Calculated properties

Compound & Space group & Case & Functional & Result \\
\hline
ordered BaMg$_{2.5}$Zn$_{2.5}$ & Pmmm & - & DFT-r2SCAN & plasma frequency along the a axis 5.8 eV; Drude plasma frequency along b 3.7 eV; Drude plasma energy ħω_p in the c direction 3.8 eV \\
Cu2 Pb1 S4 Zn1 & I$\bar{4}$2m & - & DFT-PBEsol & lowest zone-center optical phonon frequency (negative if imaginary) 68.20 1/cm; phonon thermal conductivity along the c-axis at 300 K 6.352 W m⁻¹ K⁻¹ \\
Ba2 Co1 Cu2 O2 S2 & I4/mmm & point defect $\mathrm{V_{Co}}^{0}$, periodic cell with 36 atoms & DFT-r2SCAN & mean outward relaxation of the nearest neighbours around the defect 0.236 Å; maximum host-atom displacement 0.237 Å \\
Nd1 Pd1 Sn1 & Pnma & - & DFT-r2SCAN & real part of the dielectric function at 633 nm 2.2; dielectric loss factor ε″ at 633 nm wavelength 13 \\
C$_{21}$H$_{23}$NO$_{5}$S & P1 & - & r²SCAN+rVV10 & average Bader volume per C atom 9.7 Å^3; average Bader volume per H atom 6.5 Å^3; average Bader volume per O atom 15.8 Å^3; average Bader volume per N atom 12.1 Å^3; average Bader volume per S atom 27.0 Å^3 \\
Sr2Zr7O16 & R-3 & O vacancy, site 6c at 0 0 0.43 & DFT-HSE06 & trap level E$_{t}$ − E$_{v}$ (0/2+) 4.22 eV; trap depth E$_{c}$ − E$_{t}$ (0/2+) 1.45 eV \\
La6Sn2NO & Fm-3m & Bi substituting for Sn, 1 in 8 & DFT-r2SCAN & electronic density of states near the Fermi level (within about 0.4 eV) 0.786 states/eV per atom \\
C$_{22}$H$_{24}$CuN$_{6}$O$_{10}$ & P$\bar{1}$ & - & r²SCAN+rVV10 & μ_Cu 0.67 Bohr magnetons \\